compound, symmetry, system, theory, remark, E − EFM (reference started ferromagnetic) [meV per Fe atom]
FeGaIn, "Pmmm, No. 47", "AFM, alternating (001) planes", r2SCAN, doubtful: it includes the strain energy of another functional's geometry, -50.45